Simulation summary

formula & space group & functional & result \\
\hline
CeFe2F8 & Cm & r2SCAN+U & electrons per atom (filled shells, F 2p) 5.6; band centre from the valence band top (filled shells, F 2p) -5.58 eV \\
Ba₂PdAu₄Ga₃ & P-4m2 & r2SCAN meta-GGA & electrons per atom (filled shells, Ga 4s) 1.5; band centre from the Fermi level (filled shells, Ga 4s) -6.15 eV; electrons per atom (filled shells, Ga 4p) 2.5; band centre from the Fermi level (filled shells, Ga 4p) -2.93 eV \\
TiPdCuAl & F-43m & r2SCAN meta-GGA & electrons per atom (filled shells, Al 3p) 2.7; band centre from the Fermi level (filled shells, Al 3p) -3.27 eV \\
SrYbSi₄N₇ & P6₃mc & r2SCAN meta-GGA & electrons per atom (filled shells, N 2p) 4.5; band centre from the valence band top (filled shells, N 2p) -3.45 eV \\